DFT results

compound	symmetry	functional	Ca 3d partial density of states at the Fermi level per eV per Ca atom	Co 3d partial density of states at the Fermi level per eV per Co atom	Ni 3d partial density of states at the Fermi level per eV per Ni atom	Ge 4s partial density of states at the Fermi level per eV per Ge atom	Ge 4p partial density of states at the Fermi level per eV per Ge atom
Ca2CoNi3Ge4	P-4m2	r²SCAN	0.30	0.65	0.43	0.029	0.34